r2SCAN+rVV10 run on Ni2CuIn2 [P3m1] finished: cell volume V = 78.04 Å³, number of atoms in the cell = 5
MACE-MPA-0 (machine-learned potential) run on hcp Li finished: volume of the unit cell = 39.93 Å³, number of atoms in the cell = 2, volume per atom = 19.96 Å³